Simulation summary

compound	symmetry	functional	result
D022 vanadium trialuminide	-	GGA-PBE	volume of the unit cell 118.4 Å³; number of atoms in the cell 8
CaNaNbO₆Pb	No. 216	MACE-MPA-0 (machine-learned potential)	cell volume V (40 atoms) 566.3 Å³
B6N5As	Cm	LDA	volume of the unit cell 270.6 Å³; number of formula units Z 2
Ca₂F₆Mg	No. 71	SevenNet-0 (machine-learned potential)	cell volume 229.1 Å³; number of atoms in the cell 18; volume per atom 12.73 Å³
F₆Hg₂Ni₂O	No. 227	PBE+U	cell volume 1161 Å³; number of formula units Z 8
LiBe5H11	C2221	r²SCAN	unit cell volume 557.6 Å³; number of atoms in the cell 68; volume per atom 8.200 Å³
AgAsF₄	No. 65	PET-MAD-S 1.6 (machine-learned potential)	unit-cell volume 190.9 Å³; number of formula units Z 2; volume per atom 15.91 Å³
CuInSn	No. 216	HSEsol	volume of the conventional unit cell (12 atoms) 251.3 Å³; volume per atom 20.94 Å³